At the DFT-r2SCAN level, Zn2Pt3Sr3 in Cmcm shows a free-carrier plasma frequency of 2.97 eV, a Fermi velocity v_F (rms) of 4.72 ×10⁵ m/s, a ρ·λ of 28.0 ×10⁻¹⁶ Ω m², a min. plasma freq. of 2.54 eV, a maximum plasma frequency of 3.20 eV and a ρ × λ (best axis) of 22.7 ×10⁻¹⁶ Ω m².
According to DFT-r2SCAN, Al2IrCr2B2 in Cmmm has a free-carrier plasma frequency of 3.61 eV, a Fermi velocity v_F (rms) of 4.37 ×10⁵ m/s, a ρ·λ of 18.3 ×10⁻¹⁶ Ω m², a min. plasma freq. of 1.59 eV, a maximum plasma frequency of 4.79 eV and a ρ × λ (best axis) of 10.6 ×10⁻¹⁶ Ω m².
At the DFT-r2SCAN level, Y2CuAl3 in Cm shows a free-carrier plasma frequency of 3.28 eV, a Fermi velocity v_F (rms) of 4.15 ×10⁵ m/s, a ρ·λ of 20.6 ×10⁻¹⁶ Ω m², a min. plasma freq. of 3.02 eV, a maximum plasma frequency of 3.65 eV and a ρ × λ (best axis) of 16.4 ×10⁻¹⁶ Ω m².
According to DFT-r2SCAN, Sc4AuInC2 in P-6m2 has a free-carrier plasma frequency of 3.36 eV, a Fermi velocity v_F (rms) of 4.83 ×10⁵ m/s, a ρ·λ of 23.3 ×10⁻¹⁶ Ω m², a min. plasma freq. of 0.92 eV, a maximum plasma frequency of 4.06 eV and a ρ × λ (best axis) of 16.1 ×10⁻¹⁶ Ω m².
At the DFT-r2SCAN level, GaRh5Sc6 in Immm shows a free-carrier plasma frequency of 3.67 eV, a Fermi velocity v_F (rms) of 4.26 ×10⁵ m/s, a ρ·λ of 16.6 ×10⁻¹⁶ Ω m², a min. plasma freq. of 3.12 eV, a maximum plasma frequency of 3.96 eV and a ρ × λ (best axis) of 14.6 ×10⁻¹⁶ Ω m².
According to DFT-r2SCAN, RhCa5 in Pnma has a free-carrier plasma frequency of 2.45 eV, a Fermi velocity v_F (rms) of 3.49 ×10⁵ m/s, a ρ·λ of 30.6 ×10⁻¹⁶ Ω m², a min. plasma freq. of 2.43 eV, a maximum plasma frequency of 2.46 eV and a ρ × λ (best axis) of 29.2 ×10⁻¹⁶ Ω m².
According to DFT-r2SCAN, Hf4GeP7 in Pm has a free-carrier plasma frequency of 2.72 eV, a Fermi velocity v_F (rms) of 5.55 ×10⁵ m/s, a ρ·λ of 39.4 ×10⁻¹⁶ Ω m², a min. plasma freq. of 0.94 eV, a maximum plasma frequency of 3.70 eV and a ρ × λ (best axis) of 22.5 ×10⁻¹⁶ Ω m².
According to DFT-r2SCAN, Tb2Co3Ga9 in Cmcm has a free-carrier plasma frequency of 2.92 eV, a Fermi velocity v_F (rms) of 3.74 ×10⁵ m/s, a ρ·λ of 23.3 ×10⁻¹⁶ Ω m², a min. plasma freq. of 2.34 eV, a maximum plasma frequency of 3.23 eV and a ρ × λ (best axis) of 19.4 ×10⁻¹⁶ Ω m².
At the DFT-r2SCAN level, Au8PdCa3 in R3m shows a free-carrier plasma frequency of 4.85 eV, a Fermi velocity v_F (rms) of 7.48 ×10⁵ m/s, a ρ·λ of 17.1 ×10⁻¹⁶ Ω m², a min. plasma freq. of 4.81 eV, a maximum plasma frequency of 4.86 eV and a ρ × λ (best axis) of 16.7 ×10⁻¹⁶ Ω m².
At the r²SCAN+rVV10 level, Bi3PtBa3 in C2/m shows a free-carrier plasma frequency of 1.89 eV, a Fermi velocity v_F (rms) of 3.77 ×10⁵ m/s, a ρ·λ of 56.0 ×10⁻¹⁶ Ω m², a min. plasma freq. of 1.02 eV, a maximum plasma frequency of 2.85 eV and a ρ × λ (best axis) of 27.6 ×10⁻¹⁶ Ω m².
At the DFT-r2SCAN level, ScHfAg6 in Pmm2 shows a free-carrier plasma frequency of 3.94 eV, a Fermi velocity v_F (rms) of 4.86 ×10⁵ m/s, a ρ·λ of 16.7 ×10⁻¹⁶ Ω m², a min. plasma freq. of 3.49 eV, a maximum plasma frequency of 4.61 eV and a ρ × λ (best axis) of 12.5 ×10⁻¹⁶ Ω m².
At the DFT-r2SCAN level, SnMg2SrGe in I4mm shows a free-carrier plasma frequency of 2.79 eV, a Fermi velocity v_F (rms) of 5.71 ×10⁵ m/s, a ρ·λ of 37.8 ×10⁻¹⁶ Ω m², a min. plasma freq. of 2.76 eV, a maximum plasma frequency of 2.81 eV and a ρ × λ (best axis) of 35.7 ×10⁻¹⁶ Ω m².
According to DFT-r2SCAN, CoIr2Zn in R3m has a free-carrier plasma frequency of 6.08 eV, a Fermi velocity v_F (rms) of 5.49 ×10⁵ m/s, a ρ·λ of 8.62 ×10⁻¹⁶ Ω m², a min. plasma freq. of 4.53 eV, a maximum plasma frequency of 6.72 eV and a ρ × λ (best axis) of 7.01 ×10⁻¹⁶ Ω m².
At the DFT-r2SCAN level, Ga2TiZr2 in P4/mbm shows a free-carrier plasma frequency of 2.10 eV, a Fermi velocity v_F (rms) of 2.14 ×10⁵ m/s, a ρ·λ of 26.3 ×10⁻¹⁶ Ω m², a min. plasma freq. of 1.67 eV, a maximum plasma frequency of 2.29 eV and a ρ × λ (best axis) of 22.1 ×10⁻¹⁶ Ω m².
According to DFT-r2SCAN, AgPd3Ca2 in P63/mmc has a free-carrier plasma frequency of 3.58 eV, a Fermi velocity v_F (rms) of 4.92 ×10⁵ m/s, a ρ·λ of 20.3 ×10⁻¹⁶ Ω m², a min. plasma freq. of 3.54 eV, a maximum plasma frequency of 3.66 eV and a ρ × λ (best axis) of 18.3 ×10⁻¹⁶ Ω m².
According to DFT-r2SCAN, C36 Zn2Ta in P63/mmc has a free-carrier plasma frequency of 2.77 eV, a Fermi velocity v_F (rms) of 3.92 ×10⁵ m/s, a ρ·λ of 27.4 ×10⁻¹⁶ Ω m², a min. plasma freq. of 2.69 eV, a maximum plasma frequency of 2.94 eV and a ρ × λ (best axis) of 23.9 ×10⁻¹⁶ Ω m².
At the DFT-r2SCAN level, Zn4Cu7Ni in P-1 shows a free-carrier plasma frequency of 7.25 eV, a Fermi velocity v_F (rms) of 8.59 ×10⁵ m/s, a ρ·λ of 8.38 ×10⁻¹⁶ Ω m², a min. plasma freq. of 6.85 eV, a maximum plasma frequency of 7.65 eV and a ρ × λ (best axis) of 7.69 ×10⁻¹⁶ Ω m².
According to DFT-r2SCAN, CuLa2Ca in P4/mmm has a free-carrier plasma frequency of 3.10 eV, a Fermi velocity v_F (rms) of 3.64 ×10⁵ m/s, a ρ·λ of 20.5 ×10⁻¹⁶ Ω m², a min. plasma freq. of 2.56 eV, a maximum plasma frequency of 3.33 eV and a ρ × λ (best axis) of 18.4 ×10⁻¹⁶ Ω m².
At the DFT-r2SCAN level, GaCu2Y2 in Immm shows a free-carrier plasma frequency of 3.97 eV, a Fermi velocity v_F (rms) of 4.44 ×10⁵ m/s, a ρ·λ of 15.1 ×10⁻¹⁶ Ω m², a min. plasma freq. of 3.24 eV, a maximum plasma frequency of 4.45 eV and a ρ × λ (best axis) of 11.8 ×10⁻¹⁶ Ω m².
According to DFT-r2SCAN, BaMgPdGa2 in Imm2 has a free-carrier plasma frequency of 4.11 eV, a Fermi velocity v_F (rms) of 6.00 ×10⁵ m/s, a ρ·λ of 18.8 ×10⁻¹⁶ Ω m², a min. plasma freq. of 3.78 eV, a maximum plasma frequency of 4.44 eV and a ρ × λ (best axis) of 17.0 ×10⁻¹⁶ Ω m².
According to DFT-r2SCAN, Pt5CaGe2 in Immm has a free-carrier plasma frequency of 3.83 eV, a Fermi velocity v_F (rms) of 5.59 ×10⁵ m/s, a ρ·λ of 19.7 ×10⁻¹⁶ Ω m², a min. plasma freq. of 3.16 eV, a maximum plasma frequency of 4.85 eV and a ρ × λ (best axis) of 12.1 ×10⁻¹⁶ Ω m².
At the DFT-r2SCAN level, Sn2Sc2Ca2O in I4/mmm shows a free-carrier plasma frequency of 1.53 eV, a Fermi velocity v_F (rms) of 4.47 ×10⁵ m/s, a ρ·λ of 109 ×10⁻¹⁶ Ω m², a min. plasma freq. of 1.18 eV, a maximum plasma frequency of 1.69 eV and a ρ × λ (best axis) of 91.4 ×10⁻¹⁶ Ω m².
According to DFT-r2SCAN, Au3Y4Si in Pmm2 has a free-carrier plasma frequency of 2.92 eV, a Fermi velocity v_F (rms) of 3.95 ×10⁵ m/s, a ρ·λ of 25.4 ×10⁻¹⁶ Ω m², a min. plasma freq. of 1.22 eV, a maximum plasma frequency of 3.99 eV and a ρ × λ (best axis) of 12.9 ×10⁻¹⁶ Ω m².
According to DFT-r2SCAN, Zn2Mg4Ca in Cmmm has a free-carrier plasma frequency of 6.58 eV, a Fermi velocity v_F (rms) of 9.17 ×10⁵ m/s, a ρ·λ of 10.8 ×10⁻¹⁶ Ω m², a min. plasma freq. of 6.05 eV, a maximum plasma frequency of 6.98 eV and a ρ × λ (best axis) of 10.0 ×10⁻¹⁶ Ω m².